PBE gives LuSF (No. 164) a density of 6.67 g/cm³ and a cohesive energy of 5.68 eV/atom. Experiment gives LuSF (hexagonal β, P63/mmc) a density of 6.73 g/cm³ (X-ray density).